{"compound": "intermetallic La2CoNi", "space_group": "R3m", "method": "r2SCAN+rVV10", "volume of the conventional unit cell (hexagonal axes, Z = 3) [Å³]": 306.4}
{"compound": "SiGe7", "space_group": "P-43m", "method": "DFT-r2SCAN", "volume of the conventional unit cell (8 atoms) [Å³]": 179.9, "volume per atom [Å³]": 22.49}